{"compound": "O60Sc40 glass", "system": "O monovacancy, averaged over sites, E_F = E_VBM, relative to O2 molecules", "method": "r2SCAN", "remark": "the same calculation in HSE06 failed its lab check; a learned potential made the glass", "formation energy (charge +2) [eV]": -0.62, "formation energy (charge +1) [eV]": 2.79, "formation energy (charge 0) [eV]": 6.36, "formation energy (charge -1) [eV]": 10.49, "formation energy (charge -2) [eV]": 14.74}
{"compound": "hexagonal MgB2", "experimental value": "Debye temperature = 750 K (calorimetric, from zero-field background analysis, specific heat)", "method": "vdW-DF3-opt2", "longitudinal speed of sound [km/s]": 10.8, "transverse speed of sound [km/s]": 6.71, "Debye temperature [K]": 1013}
{"compound": "langbeinite (K2Mg2(SO4)3)", "method": "r²SCAN shifted to the HSE06 gap", "onset of direct absorption at 10 per μm [eV]": 9.84, "direct absorption at 589 nm [per μm]": 0.00, "efficiency of an ideal solar cell 0.5 μm thick by direct absorption [%]": 0.0}
{"compound": "ScCo6Ge4Si2", "space_group": "P6/mmm", "method": "r2SCAN", "bulk modulus [GPa]": 191}